DFT results

Q: What does r²SCAN give for amorphous Si82Al18 oxynitride with 73% N (remark: a learned potential made the glass)?
A: The static dielectric constant is 7.692.

Q: What does r²SCAN give for a-Te₆₃Si₂₉Ga₈ (remark: a learned potential made the glass)?
A: The static dielectric constant is 10.599.

Q: What does r²SCAN give for non-crystalline aluminum silicon oxynitride (Si/(Al+Si) = 0.29, N/(N+O) = 0.17) (remark: a learned potential made the glass)?
A: The static dielectric constant is 7.898.

Task: estimate the r²SCAN result for amorphous Zn65In30Ga5 oxide (remark: a learned potential made the glass).
Answer: static dielectric constant 13.232